Computed values

- MnLi3H6 (P21/c, #14): r²SCAN total magnetic moment 2.0 μB per formula unit
- CaHgTl (P-6m2): PBEsol total magnetic moment 0.00 μB per formula unit
- MnMg2I6 (P-31m, #162): HSE06 (remark: other calculations of this phase find no net moment) magnetic moment per formula unit 5.00 μB
- GaLa3O6 (Cmc21, #36): r²SCAN magnetic moment 0.00 μB per formula unit
- Cu3ZrO4 (Pm-3m): r²SCAN (remark: the magnetic order is undecided) total spin moment 1.00 μB per formula unit
- CsLu2Se6 (Immm): r2SCAN+rVV10 net magnetic moment 0.00 μB per formula unit
- FeMgF4 (Cmmm, #65): PBE (remark: other calculations of this phase find no net moment) net magnetic moment 4.00 μB per formula unit
- Ga15TlS16 (P3m1, #156): HSE06+D3 net moment 0.00 μB/formula unit
- ScGe2SbTe6 (R3, #146): r2SCAN+rVV10 magnetic moment per formula unit 0.00 μB
- Ir4MnCe2As3 (P-4m2, #115): LDA+U (remark: not the ground state) net magnetic moment 2.42 μB per formula unit
- AlRe5HfLu2 (P-3m1, #164): r²SCAN magnetic moment 0.00 μB/formula unit
- In4As2Se3 (P21): r2SCAN+rVV10 magnetic moment 0.00 μB/formula unit
- Ge3C3Sb2 (P-3m1): r2SCAN+rVV10 magnetic moment 0.00 μB per formula unit
- Lu3CuO5 (Pm): r²SCAN magnetic moment 0.00 μB/formula unit
- LiBiSe2 (P-3m1): r²SCAN net moment 0.00 μB/formula unit
- Lu4CaNaRbO8 (P2/c, #13): r²SCAN magnetic moment per formula unit 0.00 μB
- Be8Se9 (C2, #5): r2SCAN+rVV10 net magnetic moment 0.00 μB per formula unit
- USr2K3O6 (C2/m, #12): r2SCAN+U magnetic moment 1.00 μB per formula unit
- WTaB (Ima2, #46): r²SCAN total magnetic moment 0.00 μB/formula unit
- Nb2NiN2 (I4/mmm, #139): r²SCAN magnetic moment per formula unit 0.00 μB
- Os3WB (P63/mmc, #194): r²SCAN total magnetic moment 0.00 μB/formula unit
- NiCo3 (R-3m, #166): OFR2 net magnetic moment 5.71 μB per formula unit
- Fe2CsF7 (Pmma, #51): r2SCAN+U magnetic moment 0.00 μB per formula unit
- BaSI (C2/m, #12): r2SCAN+rVV10 total magnetic moment 0.00 μB per formula unit
- Sc2SnS4 (C2/m): r2SCAN+rVV10 net moment per formula unit 0.00 μB
- CrLi2O4 (R-3, #148): r²SCAN total spin moment 0.00 μB/formula unit
- Bi2YO4Br (P4/mmm, #123): r2SCAN+rVV10 M_tot per f.u. 0.00 Bohr magnetons
- Rh3FeMg6B20 (Pm, #6): r²SCAN total magnetic moment 3.3 μB/formula unit
- NiVSi (P-62m, #189): HSE06 (remark: not the ground state) total magnetic moment per formula unit 1.72 μB
- Ti3Fe8Al (P3m1): PBEsol total magnetic moment 6.23 μB/formula unit
- AlInCaP2 (P63mc, #186): r²SCAN magnetic moment per formula unit 0.00 μB
- C10H14MnN4O8 (P-1, #2): r2SCAN+rVV10 magnetic moment 5.00 μB per formula unit